DFT results

r2SCAN meta-GGA run on MnFeP2 in #31 finished: ΔH_f = -0.5 eV per atom
r2SCAN meta-GGA run on Sc2Rh4InGa in P4/mmm finished: 11 component of the elastic stiffness tensor in Voigt notation = 288 GPa, 12 component of the elastic stiffness tensor in Voigt notation = 106 GPa, 13 component of the elastic stiffness tensor in Voigt notation = 125 GPa, 33 component of the elastic stiffness tensor in Voigt notation = 270 GPa, 44 component of the elastic stiffness tensor in Voigt notation = 91.6 GPa, 66 component of the elastic stiffness tensor in Voigt notation = 79.1 GPa
r2SCAN meta-GGA run on La6TeO12 in #148, absolute temperature 300 K finished: phonon thermal conductivity along the a axis = 4.1 W/mK, κ_L,b = 4.1 W/mK, lattice part of the thermal conductivity along c = 5.2 W/mK
r2SCAN meta-GGA run on Ta3Pd2Pt2 in #65 finished: L* = 81, a* value = -1, b* = 5, CIELAB chroma = 5
r²SCAN+rVV10 with HSE06 band edges run on Fe(110)/single-layer WSSe (Se side down) junction (remark: this method failed a lab check: a barrier's change between two contacts, against spectra) finished: electron Schottky barrier = 0.936 eV, hole Schottky barrier = 0.994 eV
r²SCAN+rVV10 with HSE06 band edges run on Fm-3m PbS(100)/I4/mmm Ba2SnO4(001) stack, fit 2 finished: ΔE_v (film relative to the substrate) = 2.13 eV, ΔE_c (film relative to the substrate) = -1.85 eV
r2SCAN meta-GGA run on AgZn2Al in #25 finished: volume = 15 Å^3/atom
r2SCAN meta-GGA run on Hf2Ti2CN3 in #25 finished: unit-cell edge length a = 3.124 Å, b = 4.444 Å, lattice parameter c = 6.235 Å, density = 9.719 g/cm^3, average distance from each atom to its closest neighbor = 2.176 Å